Simulation summary

TaNi<sub>5</sub> in No. 65 was studied in EAM (force field), where its conventional cell volume equals 138.8 Å³, its number of formula units Z equals 2 and its volume per atom equals 11.57 Å³.
Within SevenNet-l3i5 (machine-learned potential), RuNiAl<sub>2</sub> in No. 123 is found to have a conventional cell volume of 51.61 Å³ and a number of formula units Z of 1.
Hf5Ru3 in P4/mmm was studied in HISS, where its conventional cell volume (8 atoms) equals 144.2 Å³.
SrIn<sub>2</sub>P<sub>2</sub> in No. 194 was studied in RPBE, where its conventional cell volume equals 280.7 Å³ and its number of atoms in the cell equals 10.
Ag2InCl3 in Immm was studied in DFT-r2SCAN, where its conventional cell volume equals 306.2 Å³, its number of formula units Z equals 2 and its volume per atom equals 25.51 Å³.
Mo3SiC4 in P-43m was studied in DFT-PBEsol, where its conventional cell volume (Z = 1) equals 96.28 Å³.
ordered V<sub>6</sub>CrSi<sub>0.5</sub>Ge<sub>0.5</sub> in No. 202 was studied in DFT-PBEsol, where its conventional cell volume (64 atoms) equals 816.4 Å³.
Within r2SCAN+U, Fe4F13 in P4/mmm is found to have a conventional cell volume of 452.9 Å³, a number of atoms in the cell of 34 and a volume per atom of 13.32 Å³.
Zr<sub>2</sub>Fe<sub>2</sub>Al in No. 12 was studied in SevenNet-l3i5 (machine-learned potential), where its conventional cell volume (10 atoms) equals 162.8 Å³ and its volume per atom equals 16.28 Å³.
Within DFT-r2SCAN, In3AsSb2 in I-4m2 is found to have a conventional cell volume of 395.2 Å³, a number of formula units Z of 2 and a volume per atom of 32.94 Å³.
Within DFT-r2SCAN, KAlF<sub>4</sub> in No. 8 is found to have a conventional cell volume (72 atoms) of 990.7 Å³.
Al3GaAs4 in P-43m was studied in MACE-MPA-0 (machine-learned potential), where its conventional cell volume equals 187.9 Å³, its number of atoms in the cell equals 8 and its volume per atom equals 23.48 Å³.
PdGa2Al2Ge in R3m was studied in MACE-MPA-0 (machine-learned potential), where its conventional cell volume (hexagonal axes) equals 336.9 Å³ and its number of atoms in the cell equals 18.
Pb<sub>8</sub>Ti<sub>15</sub>TcO<sub>39</sub>N in No. 8 was studied in r2SCANh, where its conventional cell volume (128 atoms) equals 1752 Å³.
Within vdW-DF-cx, BaPdO3 in C2/m is found to have a conventional cell volume of 295.2 Å³ and a number of atoms in the cell of 20.
Within PET-MAD-S 1.6 (machine-learned potential), CsNaPdI<sub>2</sub>Br<sub>4</sub> in No. 119 is found to have a conventional cell volume (18 atoms) of 621.2 Å³.
Ca3SiO4Br2 in P-1 was studied in r2SCAN+rVV10, where its conventional cell volume (20 atoms) equals 351.6 Å³ and its volume per atom equals 17.58 Å³.
Within r2SCAN+U, ZnMnO<sub>2</sub> in No. 33 is found to have a conventional cell volume of 201.1 Å³ and a number of atoms in the cell of 16.
Within DFT-PBEsol, Mg<sub>3</sub>CdSe<sub>4</sub> in No. 166 is found to have a conventional cell volume (hexagonal axes) of 499.7 Å³ and a number of formula units Z of 3.
AgZnInTe<sub>3</sub> in No. 8 was studied in r2SCAN+rVV10, where its conventional cell volume (Z = 2) equals 379.9 Å³ and its volume per atom equals 31.66 Å³.
Within DFT-r2SCAN, CsIn<sub>3</sub>Br<sub>4</sub> in No. 65 is found to have a conventional cell volume (Z = 2) of 631.9 Å³.
Within DFT-r2SCAN, CaY<sub>2</sub>Zn in No. 99 is found to have a conventional cell volume of 119.2 Å³, a number of formula units Z of 1 and a volume per atom of 29.79 Å³.
Within DFT-HSE06, trigonal BaSi2 in P-3m1 is found to have a conventional cell volume (Z = 1) of 76.22 Å³ and a volume per atom of 25.41 Å³.
Within MACE-MPA-0 (machine-learned potential), ordered Mg<sub>0.6</sub>Zn<sub>0.4</sub>Se<sub>0.4</sub>Te<sub>0.6</sub> in No. 44 is found to have a conventional cell volume (20 atoms) of 596.7 Å³ and a volume per atom of 29.83 Å³.